Simulation summary

According to r²SCAN, V5MoMn4 (P4/mmm) has a Bader volume averaged over V sites of 11.5 Å³, a Bader volume averaged over Mo sites of 17.7 Å³ and a Bader volume averaged over Mn sites of 14.9 Å³.
At the PBEsol level, CuAgSn (P4/nmm) shows a formation energy per atom of 0.1 eV atom⁻¹.
According to r²SCAN, LaPt2Al4 (Pnma) has a worst-axis resistivity scaling figure of merit ρ_0 × λ of 38.2 ×10⁻¹⁶ Ω m².
According to r²SCAN, orthorhombic BeSiN2 has a ratio of bulk modulus to shear modulus of 1.25, a longitudinal wave velocity of 12.2 km s⁻¹, a S-wave velocity V_S of 7.61 km s⁻¹, a Debye sound velocity v_D of 8.39 km s⁻¹, a Debye temperature of 1232 K and a minimum lattice thermal conductivity κ_min of 3.7 W/m-K.